monoclinic SnAu5 (space group C2) by DFT (r2SCAN) -> average of the 12 shortest interatomic distances from the Au site 2.963 angstrom